Formula	Symmetry	Case	Method	Remark	Result
MgGaF₅	#19	-	DFT-r2SCAN	-	E_above_hull 37 meV atom⁻¹; E_coh per atom 4.54 eV/atom; crystal density 4.01 g/cm^3
YInTeO6	P-31c	electrons	r²SCAN+SOC	-	peak τ-scaled power factor σS²/τ at 300 K 2.7 ×10¹⁰ W/(m K² s); peak τ-scaled power factor σS²/τ at 600 K 7.1 ×10¹⁰ W/(m K² s); peak τ-scaled power factor σS²/τ at 900 K 13 ×10¹⁰ W/(m K² s)
MgNi₂O₄	#141	-	r²SCAN+U	-	m* of holes parallel to the (001) plane 2.6 m₀; m_h* along c 1.1 m₀
Sr₂AuP	#225	-	r²SCAN+rVV10	-	ratio of bulk modulus to shear modulus 1.66; longitudinal speed of sound 3.81 km s⁻¹; transverse acoustic velocity 2.20 km s⁻¹; mean sound velocity v_m 2.44 km s⁻¹; θ_D 245 K; minimum lattice thermal conductivity κ_min 0.52 W m⁻¹ K⁻¹
SrRh₂Cu₄	#139	-	DFT-r2SCAN	-	ω_p 4.23 eV; root-mean-square Fermi velocity 4.62 ×10⁵ m/s; ρ·λ 13.4 ×10⁻¹⁶ Ω m²; ħω_p,min 4.08 eV; ħω_p (max) 4.51 eV; ρ_0λ along the best axis 12.0 ×10⁻¹⁶ Ω m²
La₆Si₂PBr₃	#12	-	r²SCAN+rVV10	-	ω_p 3.31 eV; root-mean-square Fermi velocity 5.21 ×10⁵ m/s; ρ·λ 24.4 ×10⁻¹⁶ Ω m²; ħω_p,min 2.39 eV; ħω_p (max) 3.70 eV; ρ_0λ along the best axis 20.0 ×10⁻¹⁶ Ω m²
Ta₆CoAl₂	#189	-	DFT-r2SCAN	-	optical dielectric constant (real part, 633 nm) 3.8; imaginary permittivity ε″ at 633 nm 23
Mo₃N₂Cl₁₁	#29	-	r²SCAN+U+rVV10	-	saturation magnetisation μ_0M_s 0.028 T
Ca₂MnGa₃	#194	-	DFT-r2SCAN	-	mean net atomic charge of Ca from Bader analysis 1.30 e; mean net atomic charge of Mn from Bader analysis 0.04 e; mean net atomic charge of Ga from Bader analysis -0.88 e
Ba2ScNpO6	C2/m	-	DFT-HSE06	-	calculated minimum direct band gap 2.77 eV
amorphous Si61Y26Al13 oxide	-	-	DFT-HSE06	a learned potential made the glass	calculated bandgap with tail states 5.951 eV
titanium monoantimonide	#194	-	DFT-r2SCAN	-	occupation n_3d per Ti atom 3.0; band center ε_3d − E_F of occupied Ti states -1.94 eV; occupation n_5s per Sb atom 1.6; band center ε_5s − E_F of occupied Sb states -9.92 eV; occupation n_5p per Sb atom 3.8; band center ε_5p − E_F of occupied Sb states -3.23 eV
K₂PaWO₆	#225	-	DFT-r2SCAN	-	interband imaginary permittivity ε″ at 3 eV 0.00; interband imaginary permittivity ε″ at 5 eV 7.4
C13H21BrMgO	P-1	-	r²SCAN+rVV10	-	E_above_hull 152 meV atom⁻¹; E_coh per atom 4.42 eV/atom; crystal density 1.44 g/cm^3
La₆Pt₂AuN	#14	-	DFT-r2SCAN	-	minimum lanthanum–nitrogen bond distance d_min 2.49 Å; minimum lanthanum–platinum bond distance d_min 2.93 Å; minimum lanthanum–gold bond distance d_min 2.98 Å
ZrPtZn	P-62m	-	PET-MAD-S 1.6 (machine-learned potential)	-	formation energy from the elements -0.9 eV/atom